Computed values

Formula	Space group	Theory	Remark	Result
GdInTeSe	R3m	r2SCAN+rVV10	-	volume of the unit cell (hexagonal axes, Z = 3) 373.8 Å³
bcc tungsten	-	r2SCAN+SOC	-	unit cell volume 31.83 Å³; number of atoms in the cell 2; volume per atom 15.92 Å³
B1 silver bromide	-	optB88-vdW	-	unit cell volume 199.7 Å³; number of atoms in the cell 8
Bi7RhSb24S48	Cm	r2SCAN+rVV10	-	unit cell volume (160 atoms) 3963 Å³; volume per atom 24.77 Å³
Lu2I3Cl3	R3	r2SCAN+rVV10	-	unit cell volume (hexagonal axes) 2202 Å³; number of formula units Z 6
CoPdSn6	R-3	SevenNet-0 (machine-learned potential)	-	conventional cell volume (hexagonal axes, Z = 3) 582.8 Å³
beryllium nitride	P63/mmc	r2SCAN meta-GGA	-	volume of the unit cell 67.80 Å³; number of atoms in the cell 10
GaAl3S6	Cm	PET-MAD-S 1.6 (machine-learned potential)	-	volume of the conventional unit cell 378.1 Å³; number of formula units Z 2
Al2NAs	Pmma	rev-vdW-DF2	-	unit cell volume 124.8 Å³; number of atoms in the cell 8
CuBiTe2	R-3m	DFT-LDA	-	cell volume (hexagonal axes) 306.1 Å³; number of atoms in the cell 12; volume per atom 25.51 Å³
Sm7Ag33In8	F-43m	r2SCAN meta-GGA	-	volume of the unit cell (192 atoms) 3882 Å³
MgGaAl	I4mm	HSE12s	-	volume of the conventional unit cell (Z = 2) 110.4 Å³; volume per atom 18.39 Å³
NbCuGa2	P4/mmm	r2SCAN meta-GGA	-	volume of the unit cell 58.64 Å³; number of atoms in the cell 4
KPb4S5	I4/m	r2SCAN+rVV10	-	cell volume V (Z = 2) 519.2 Å³
ordered GaSb0.5As1.5	P31	r2SCAN+rVV10	-	volume of the conventional unit cell (18 atoms) 450.5 Å³
Zr2Os	P-3m1	r2SCAN meta-GGA	-	conventional cell volume 113.6 Å³; number of formula units Z 2
In3GaN4	Pmn21	r2SCAN meta-GGA	-	volume of the conventional unit cell 230.7 Å³; number of atoms in the cell 16
Co3NiCu2Sn2	Fmmm	r2SCAN meta-GGA	doubtful: it relaxed to a cell whose proportions differ from the given one's by over 8%	unit cell volume (Z = 4) 426.1 Å³
LiAuCuIn	F-43m	GGA-PBEsol	-	volume of the unit cell (Z = 4) 242.8 Å³
rock-salt PbTe	Fm-3m	DFT-LDA	-	volume of the conventional unit cell 256.6 Å³; number of formula units Z 4
KBaScMoO6	P63mc	r2SCAN meta-GGA	-	unit cell volume (Z = 2) 288.8 Å³
Si2CGe	R3m	PET-MAD-S 1.6 (machine-learned potential)	-	unit cell volume (hexagonal axes, 12 atoms) 181.7 Å³
Sr4Ag	Pm-3m	vdW-DF2	-	unit-cell volume 254.7 Å³; number of formula units Z 1; volume per atom 50.93 Å³
SnSi3CGe3	R3m	GFN1-xTB (tight binding)	-	unit cell volume (hexagonal axes) 500.2 Å³; number of formula units Z 3; volume per atom 20.84 Å³
Zn3SeTe2	I-4m2	PBEsol+D3	-	volume of the unit cell 302.4 Å³; number of formula units Z 2
AuInSn	Cm	GGA-PBEsol	-	unit cell volume 140.1 Å³; number of formula units Z 2
indium suboxide	Pn-3m	optB88-vdW	-	unit cell volume (6 atoms) 143.2 Å³; volume per atom 23.87 Å³
chalcopyrite cadmium silicon phosphide	-	r2SCAN meta-GGA	-	volume of the conventional unit cell 339.8 Å³; number of formula units Z 4; volume per atom 21.24 Å³
Mo2IrCu2Pt3	Pmm2	GGA-PBEsol	-	unit cell volume (8 atoms) 113.1 Å³
CdAt2	P-3m1	HSE06+D3	-	unit cell volume (3 atoms) 118.7 Å³
MoSe2	P21/m	rev-vdW-DF2	-	unit cell volume (Z = 2) 127.8 Å³; volume per atom 21.30 Å³
1T-platinum ditelluride	-	PET-OMAD-S (machine-learned potential)	-	unit cell volume 73.39 Å³; number of formula units Z 1; volume per atom 24.46 Å³